DFT results

Calculations on MoOsSe2Te2 (P2/m) with MACE-MPA-0 (machine-learned potential) yield a volume of the unit cell of 131.5 Å³ and a number of formula units Z of 1.
With r2SCAN+rVV10, we obtain for Na2(BF4)F (I4_1/amd) a volume of the unit cell of 415.7 Å³ and a number of formula units Z of 4.
With DFT-LDA, we obtain for Nb2N2SO (P-1) a volume of the unit cell (Z = 2) of 141.1 Å³.
With GGA-PBEsol, we obtain for Zr2AuAs4 (P-4m2) a volume of the unit cell (Z = 1) of 133.3 Å³.
Calculations on Fe2CoGe (P4/mmm) with GGA-PBEsol yield a volume of the unit cell of 45.23 Å³ and a number of formula units Z of 1.
With GGA-PBE, we obtain for InPO3 (P-43m) a volume of the unit cell (20 atoms) of 587.4 Å³.
With r²SCAN, we obtain for Sc5C2S3 (R-3m) a volume of the unit cell (hexagonal axes) of 471.9 Å³ and a number of formula units Z of 3.
Calculations on TmMg2 (P63/mmc) with GGA-PBE yield a volume of the unit cell (Z = 4) of 303.8 Å³.